Simulation summary

compound, symmetry, theory, result
Mo1 O7 Se1 Zn2, "P21, no. 4", r2SCAN, Frohlich constant for electrons 4.87; polaron binding energy for electrons 254 meV; Fröhlich polaron coupling constant for holes 6.71; mean polar LO phonon energy 49 meV
Ba2GeP2, P21/c, r2SCAN+rVV10 and r2SCAN, Frohlich constant for electrons 0.804; polaron binding energy for electrons 20 meV; electron effective mass including polaronic renormalisation 0.58 mₑ; Fröhlich polaron coupling constant for holes 1.06; hole-polaron binding energy Eb 27 meV; hole-polaron mass m_pol 1.1 mₑ
Ba1 Cu1 La1 Te3, "Cmcm, no. 63", r2SCAN+rVV10 and r2SCAN, Frohlich constant for electrons 1.41; polaron binding energy for electrons 24 meV; electron effective mass including polaronic renormalisation 0.75 mₑ; Fröhlich polaron coupling constant for holes 1.37; hole-polaron binding energy Eb 23 meV; hole-polaron mass m_pol 0.69 mₑ
CaAgScS3, P21/m, r2SCAN, Frohlich constant for electrons 1.71; polaron binding energy for electrons 58 meV; electron effective mass including polaronic renormalisation 0.83 mₑ; Fröhlich polaron coupling constant for holes 1.77; hole-polaron binding energy Eb 60 meV; hole-polaron mass m_pol 0.86 mₑ
triclinic zinc molybdate, -, r2SCAN, Frohlich constant for electrons 5.74; mean polar LO phonon energy 53 meV
Li8 O6 Pt1, "R-3, no. 148", r2SCAN, Frohlich constant for electrons 4.25; polaron binding energy for electrons 349 meV; electron effective mass including polaronic renormalisation 11 mₑ; Fröhlich polaron coupling constant for holes 3.89; hole-polaron binding energy Eb 317 meV; hole-polaron mass m_pol 7.6 mₑ
B1 K2 Na1 P2, "C2/m, no. 12", r2SCAN+rVV10 and r2SCAN, Frohlich constant for electrons 3.35; polaron binding energy for electrons 93 meV; electron effective mass including polaronic renormalisation 3.3 mₑ; Fröhlich polaron coupling constant for holes 3.75; hole-polaron binding energy Eb 104 meV; hole-polaron mass m_pol 4.9 mₑ
IrSiSe, P21/c, r2SCAN, Frohlich constant for electrons 0.169; polaron binding energy for electrons 7.6 meV; electron effective mass including polaronic renormalisation 0.43 mₑ; Fröhlich polaron coupling constant for holes 0.177; hole-polaron binding energy Eb 8.0 meV; hole-polaron mass m_pol 0.45 mₑ